Calculations on Sn$_2$AlInBa$_3$ (Imm2, #44) with r²SCAN yield a shear modulus G of 21.0 GPa, a Young modulus of 51.8 GPa, a negative ratio of transverse to axial strain of 0.23, a mass density of 5.04 g/cm^3, a bulk modulus (K) of 32.3 GPa and a universal anisotropy of 0.31. Calculations on CoFeVGe (F$\bar{4}$3m, #216) with r²SCAN yield a volume-normalised absorption cross-section of a small spherical particle in water over 400–700 nm of 7.9 μm²/μm³ and a volume-normalised absorption cross-section of a small spherical particle in water over 700–1350 nm of 1.7 μm²/μm³. With r²SCAN+rVV10 shifted to the HSE06 gap, we obtain for HgRe2O8 (P-3) an E$_{onset}$ (direct absorption, α = 1/μm) of 4.59 eV, a calculated excess of the optical onset over the energy gap of 0.18 eV, an E$_{onset}$ (direct absorption, α = 10/μm) of 5.04 eV, a direct contribution to the absorption coefficient at 589 nm of 0.00 per μm and an ideal solar cell efficiency η (thickness L = 0.5 μm, direct absorption) of 0.0 %. Calculations on CuOHF(100) surface (P2$_1$/c, #14) (outermost layer H, subsurface F) with r²SCAN+rVV10 yield a site-projected magnetic moment of the outermost Cu atoms of 0.72 Bohr magnetons. Calculations on V$_6$O$_{13}$ (Cm, #8) with r²SCAN+U yield a shear modulus G of 72.1 GPa, a Young modulus of 190 GPa, a negative ratio of transverse to axial strain of 0.32, a mass density of 3.92 g/cm^3, a bulk modulus (K) of 169 GPa and a universal anisotropy of 0.36. In experiments on V6O13 (C2/m), the density is 3.92 g/cm³. Calculations on TaHf$_2$Sc$_3$N$_6$ (C2/m, #12) with r²SCAN yield an optical dielectric constant (real part, 633 nm) of -9.2 and an imaginary part of the dielectric function at 633 nm of 2.6. With r²SCAN+rVV10, we obtain for Ca$_3$SbP (Pmmn, #59) a centroid of the Ca-projected phonon DOS of 164 1/cm, a centroid of the Sb-projected phonon DOS of 94 1/cm and a centroid of the P-projected phonon DOS of 223 1/cm. Calculations on amorphous Zr$_{0.7}$La$_{0.3}$O$_{1.345}$N$_{0.336}$ with r²SCAN+rVV10 (remark: a learned potential made the glass) yield a minimum thermal conductivity at 300 K (Cahill-Pohl model) of 0.93 W/m·K, a high-temperature limit of the Cahill-Pohl minimum thermal conductivity of 1.0 W/m·K, a longitudinal elastic wave speed of 5.42 km s⁻¹ and a transverse elastic wave velocity of 2.78 km s⁻¹. With r²SCAN+D3(BJ), we obtain for SnH$_3$Cl (Cmc2$_1$, #36) (at 1 GPa) an average volume per atom of 16.3 Å3/atom. With GGA-PBEsol, we obtain for AgSb$_2$PSe$_2$ (I$\bar{4}$m2, #119) (remark: doubtful: it relaxed to a cell whose proportions differ from the given one's by over 8%) a heat of formation of 0.10 eV atom⁻¹. Calculations on InHg$_2$Li$_8$ (R$\bar{3}$m, #166) with r²SCAN yield a ρ × λ (worst axis) of 14.6 ×10⁻¹⁶ Ω m². Calculations on GaZn$_2$Ni$_3$ (P$\bar{3}$m1, #164) with r²SCAN yield a spectral reflectance R(λ) at 450 nm of 38 %, a spectral reflectance R(λ) at 550 nm of 52 %, a spectral reflectance R(λ) at 633 nm of 56 % and a spectral reflectance R(λ) at 650 nm of 57 %. Calculations on a missing Lu atom (v$_{\mathrm{Lu}}$) in LuTlTe$_2$ (R$\bar{3}$m, #166) (in the growth that favours it most) with r²SCAN+rVV10 with HSE06 band edges yield a formation energy (charge 0, Fermi level at VBM) of -0.03 eV, a formation energy (charge -1, Fermi level at VBM) of -0.02 eV, a formation energy (charge -2, Fermi level at VBM) of 0.01 eV and a formation energy (charge -3, Fermi level at VBM) of 0.07 eV. Calculations on SnNiCr (F$\bar{4}$3m, #216) with GGA-PBEsol (remark: not the ground state) yield a magnetization M of 0.71 μB/atom. With HSE, we obtain for a Ce-for-Pu substitution (Ce(Pu)) in Na3PuO4 (Fmmm, No. 69) (1 in 4) a calculated energy separation between the highest filled and lowest empty states of 1.134 eV, a total spin magnetic moment of the cell of 8 Bohr magnetons and a maximum site-projected spin moment of 3.276 Bohr magnetons. Calculations on Sc2CuIn (P4/mmm) with BLYP yield a wavenumber of the lowest-lying optical phonon at the Brillouin zone centre (negative if imaginary) of 87.96 1/cm. With r²SCAN, we obtain for PdRbH$_2$F$_8$ (P$\bar{1}$, #2) a distance to the convex hull of 31 meV atom⁻¹, a crystal binding energy relative to isolated atoms of 3.09 eV atom⁻¹ and a mass density of 3.30 g/cm^3. With HSE, we obtain for CrLa$_2$LiO$_6$ (P$\bar{1}$, #2) a largest sphere-integrated Cr moment magnitude of 0.78 Bohr magnetons. With r²SCAN+rVV10, we obtain for C$_2$H$_5$FeN$_2$O$_2$S (P2$_1$/c, #14) an effective mass of electrons of 29.00 mₑ. Calculations on Al$_2$TiSi (I$\bar{4}$m2, #119) with r²SCAN yield a bulk resistivity × MFP, basal plane of 44.80 10⁻¹⁶ Ω m² and a (ρλ)_c of 77.13 10⁻¹⁶ Ω m². Calculations on alpha-SnO(001) surface with r²SCAN yield a specific surface energy of 0.11 J/m2. Calculations on Zn$_6$Pd$_3$La$_2$ (P$\bar{6}$2m, #189) with r²SCAN yield a plasma energy of 4.36 eV, an rms Fermi velocity ⟨v_F²⟩^(1/2) of 5.22 ×10⁵ m/s, a ρ·λ of 14.8 ×10⁻¹⁶ Ω m², a minimum unscreened plasma frequency of 3.91 eV, a maximum plasma energy ħω_p of 5.14 eV and a resistivity–mean free path product along the best axis of 9.90 ×10⁻¹⁶ Ω m². With r²SCAN shifted to the HSE06 gap with spin–orbit coupling, we obtain for SnRaK$_2$Po$_4$ (I$\bar{4}$2m, #121) a calculated excess of the optical onset over the energy gap of 0.29 eV, an E$_{onset}$ (direct absorption, α = 10/μm) of 1.64 eV, a direct contribution to the absorption coefficient at 589 nm of 22 per μm and an ideal solar cell efficiency η (thickness L = 0.5 μm, direct absorption) of 21.0 %. Calculations on amorphous Si60Ba40 oxynitride with 20% N with r²SCAN+rVV10 (remark: a learned potential made the glass) yield a ρ of 4.042 g/cm^3, a Young modulus of 63.594 GPa, an average cation coordination of 5.409, an average bond length of 2.304 angstrom and a formation energy of -2.740 eV atom⁻¹.